First-principles data

- Ag2In2LaMg2 (R-3m, no. 166): r²SCAN interband contribution to ε2 at 0.5 eV 53, interband contribution to ε2 at 0.75 eV 42, interband contribution to ε2 at 1 eV 24, interband contribution to ε2 at 1.25 eV 15, interband contribution to ε2 at 1.5 eV 14, interband contribution to ε2 at 2 eV 17
- Ga3NiRh4 (Pmmm, no. 47): r²SCAN interband contribution to ε2 at 0.5 eV 38, interband contribution to ε2 at 0.75 eV 37, interband contribution to ε2 at 1 eV 29, interband contribution to ε2 at 1.25 eV 30, interband contribution to ε2 at 1.5 eV 28, interband contribution to ε2 at 2 eV 25
- La3CuAu2 (Cmmm): r²SCAN interband contribution to ε2 at 3 eV 6.5, interband contribution to ε2 at 5 eV 12
- CaPd6Ti (P4/mmm, no. 123): r²SCAN interband contribution to ε2 at 0.5 eV 29, interband contribution to ε2 at 0.75 eV 16, interband contribution to ε2 at 1 eV 16, interband contribution to ε2 at 1.25 eV 21, interband contribution to ε2 at 1.5 eV 38, interband contribution to ε2 at 2 eV 29
- BaCa2Cu2Ge2 (R-3m): r²SCAN interband contribution to ε2 at 3 eV 11, interband contribution to ε2 at 5 eV 5.8
- Au3Ca5 (P63/mcm, no. 193): r²SCAN interband contribution to ε2 at 0.5 eV 60, interband contribution to ε2 at 0.75 eV 36, interband contribution to ε2 at 1 eV 31, interband contribution to ε2 at 1.25 eV 35, interband contribution to ε2 at 1.5 eV 28, interband contribution to ε2 at 2 eV 9.8
- Ag4CaGaIn2 (R-3m, no. 166): r²SCAN interband contribution to ε2 at 3 eV 7.4, interband contribution to ε2 at 5 eV 2.8
- BiPd2 (I4/mmm, no. 139): r²SCAN interband contribution to ε2 at 0.5 eV 23, interband contribution to ε2 at 0.75 eV 21, interband contribution to ε2 at 1 eV 17, interband contribution to ε2 at 1.25 eV 19, interband contribution to ε2 at 1.5 eV 17, interband contribution to ε2 at 2 eV 15
- BaPdSr2 (Cmcm, no. 63): r²SCAN+rVV10 interband contribution to ε2 at 0.5 eV 46, interband contribution to ε2 at 0.75 eV 39, interband contribution to ε2 at 1 eV 29, interband contribution to ε2 at 1.25 eV 22, interband contribution to ε2 at 1.5 eV 17, interband contribution to ε2 at 2 eV 8.7
- CuPt6Zn5 (Immm, no. 71): r²SCAN interband contribution to ε2 at 0.5 eV 38, interband contribution to ε2 at 0.75 eV 17, interband contribution to ε2 at 1 eV 15, interband contribution to ε2 at 1.25 eV 15, interband contribution to ε2 at 1.5 eV 15, interband contribution to ε2 at 2 eV 16
- Ba2Cu6As5 (I4/mmm): r²SCAN interband contribution to ε2 at 3 eV 7.4, interband contribution to ε2 at 5 eV 8.8
- Ga3TiZn3 (R-3m, no. 166): r²SCAN interband contribution to ε2 at 0.5 eV 31, interband contribution to ε2 at 0.75 eV 42, interband contribution to ε2 at 1 eV 35, interband contribution to ε2 at 1.25 eV 24, interband contribution to ε2 at 1.5 eV 19, interband contribution to ε2 at 2 eV 25
- CSScY (R3m, no. 160): r²SCAN interband contribution to ε2 at 0.5 eV 0.79, interband contribution to ε2 at 0.75 eV 5.1, interband contribution to ε2 at 1 eV 7.3, interband contribution to ε2 at 1.25 eV 7.1, interband contribution to ε2 at 1.5 eV 7.0, interband contribution to ε2 at 2 eV 8.5
- CoPd2Te6 (C2/m): r²SCAN+rVV10 interband contribution to ε2 at 3 eV 11, interband contribution to ε2 at 5 eV 4.5
- Au4PdSc (C2/m, no. 12): r²SCAN interband contribution to ε2 at 0.5 eV 57, interband contribution to ε2 at 0.75 eV 44, interband contribution to ε2 at 1 eV 39, interband contribution to ε2 at 1.25 eV 25, interband contribution to ε2 at 1.5 eV 23, interband contribution to ε2 at 2 eV 16
- double perovskite Ba2O6ReY: r²SCAN interband contribution to ε2 at 3 eV 0.03, interband contribution to ε2 at 5 eV 4.0